DFT results

r²SCAN+rVV10 predicts that Sr2CaS3 (space group P-3m1) has a √⟨u²⟩ per Cartesian component for Sr at 298 K of 0.088 Å, a √⟨u²⟩ per Cartesian component for Ca at 298 K of 0.092 Å and a √⟨u²⟩ per Cartesian component for S at 298 K of 0.090 Å. r2SCAN gives CuSbO3F (space group P-1) a √⟨u²⟩ per Cartesian component for Cu at 298 K of 0.088 Å, a √⟨u²⟩ per Cartesian component for Sb at 298 K of 0.070 Å, a √⟨u²⟩ per Cartesian component for O at 298 K of 0.094 Å and a √⟨u²⟩ per Cartesian component for F at 298 K of 0.102 Å. r2SCAN predicts that YO (yttrium oxide) (space group R-3m) has a √⟨u²⟩ per Cartesian component for Y at 298 K of 0.074 Å and a √⟨u²⟩ per Cartesian component for O at 298 K of 0.081 Å. r²SCAN+rVV10 predicts that Hg3BeTe4 (mercury beryllium telluride) (space group I-42m) has a √⟨u²⟩ per Cartesian component for Hg at 298 K of 0.181 Å, a √⟨u²⟩ per Cartesian component for Be at 298 K of 0.128 Å and a √⟨u²⟩ per Cartesian component for Te at 298 K of 0.130 Å.